Calculated properties

When mobile holes (h⁺) in alpha-mercury(I) molybdate (C2/c) is calculated with r2SCAN with spin–orbit coupling, the (PF/τ)_max (300 K, abs(S) ≥ 100 μV/K) is 9.8 ×10¹⁰ W/(m K² s).

When Zr2Cu on H-terminated diamond(001) is calculated with r2SCAN with HSE06 band edges (remark: this method failed its lab check), the Φ_Bn is 4.18 eV and the Φ_Bp is 1.12 eV.

We ran r2SCAN+rVV10 on CaBi3S6 (P21/m) and found that its density of states at the Fermi level is 0.33 per eV per atom.

We ran r2SCAN+U on monoclinic La₂MnTiO₆ (P2₁/c) and found that its principal EFG component V_zz at the La site is -11.7 ×10²¹ V/m², its asymmetry parameter of the electric field gradient at La is 0.18, its modulus of the lanthanum nuclear quadrupole coupling e²Qq/h is 58.2 MHz, its highest-frequency La NQR line is 12.4 MHz, its principal EFG component V_zz at the Mn site is 0.43 ×10²¹ V/m² and its asymmetry parameter of the electric field gradient at Mn is 0.85.